DFT results

| crystal | space group | theory | mean electron effective mass [electron masses] |
|---|---|---|---|
| trigonal Mg8S5Se2Te | No. 156 | rMS-RPBEl | 0.27 |